Simulation summary

formula, symmetry, functional, remark, result
W4Ti3, R-3m, BEEF-vdW, -, "unit cell volume (hexagonal axes, Z = 3) 341.1 Å³"
Ga5AlN6, R3, DFT-PBEsol, -, conventional cell volume (hexagonal axes) 403.2 Å³; number of formula units Z 3
Ni4TmC4, P42/n, DFT-PBE, -, unit-cell volume 183.2 Å³; number of atoms in the cell 18; volume per atom 10.18 Å³
NiCo2, Fd-3m, MACE-MPA-0 (machine-learned potential), -, volume of the conventional unit cell (24 atoms) 277.2 Å³
zincblende zinc oxide, -, DFT-PBEsol, -, cell volume V 94.73 Å³; number of atoms in the cell 8; volume per atom 11.84 Å³
SeOCl2, P21/m, rev-vdW-DF2, doubtful: two programs disagree under rev-vdW-DF2, volume of the conventional unit cell 191.6 Å³; number of atoms in the cell 8
copper indium oxide (CuInO2), P4mm, PBE+D3(BJ), -, cell volume V (4 atoms) 48.58 Å³
Mg4P2IBr, I-42m, r²SCAN+rVV10, -, unit cell volume 448.8 Å³; number of atoms in the cell 16
MgBiO2F, P4mm, r²SCAN+rVV10, -, unit cell volume (5 atoms) 69.30 Å³
cubic Laves phase Co2Nb, -, vdW-DF, -, unit cell volume (Z = 8) 315.0 Å³
Cd3ZnO4, P-43m, PET-MAD-S 1.6 (machine-learned potential), -, cell volume 119.8 Å³; number of formula units Z 1
Mn3Ga2Al, Cmmm, DFT-PBEsol, -, unit cell volume (12 atoms) 152.9 Å³; volume per atom 12.74 Å³
Ga3P2As, P3m1, PBEsol+D3(BJ), -, unit cell volume 125.1 Å³; number of formula units Z 1
Au2RuO5, I4mm, r²SCAN+D3(BJ), -, cell volume V (16 atoms) 230.1 Å³; volume per atom 14.38 Å³
ZnCdMgO3, P-3m1, HISS, -, unit cell volume 126.1 Å³; number of atoms in the cell 12
TaInS4, P21, r²SCAN+rVV10, -, cell volume 276.6 Å³; number of formula units Z 2; volume per atom 23.05 Å³
TiAu4Zn, C2/m, DFT-r2SCAN, -, cell volume (Z = 2) 199.7 Å³
AlNi, R-3m, DFT-PBEsol, -, unit-cell volume (hexagonal axes) 73.19 Å³; number of atoms in the cell 6; volume per atom 12.20 Å³
Ir2FeLi, Fm-3m, DFT-r2SCAN, -, unit cell volume (16 atoms) 201.4 Å³
NbTiO4, I-4m2, DFT-PBE, -, volume of the unit cell 150.9 Å³; number of formula units Z 2
AlNi2Mg, Fm-3m, CHGNet 0.3.0 (machine-learned potential), -, unit cell volume (16 atoms) 204.3 Å³
Ta2Nb2AsP3, Cm, PET-MAD-S 1.6 (machine-learned potential), -, unit cell volume 260.0 Å³; number of atoms in the cell 16; volume per atom 16.25 Å³
MgGa2SnN4, Pmm2, DFT-PBEsol, -, unit cell volume 96.64 Å³; number of formula units Z 1; volume per atom 12.08 Å³
palladium ditelluride (PdTe2), Pa-3, PET-OMat-S (machine-learned potential), -, unit-cell volume 299.2 Å³; number of formula units Z 4
Ca3BaN2F2, P2/c, DFT-HSE06, -, unit cell volume 277.0 Å³; number of formula units Z 2
GaAl3PAsSb2, Amm2, DFT-HSE06, -, cell volume 403.8 Å³; number of formula units Z 2
MoWS4, P-6m2, rev-vdW-DF2, -, unit cell volume 108.6 Å³; number of formula units Z 1
Sc7In2B10Bi, P3m1, DFT-r2SCAN, -, unit cell volume (Z = 1) 272.0 Å³
TiSiC2, P63mc, DFT-PBEsol, -, volume of the conventional unit cell (Z = 2) 92.45 Å³
GaBAl4N6, Cm, PET-MAD-S 1.6 (machine-learned potential), -, unit cell volume (24 atoms) 235.3 Å³
ZrNbSb, I4/mmm, DFT-r2SCAN, -, unit cell volume 254.4 Å³; number of formula units Z 4
Ca6Zn2In, Immm, DFT-r2SCAN, -, volume of the conventional unit cell (Z = 4) 1132 Å³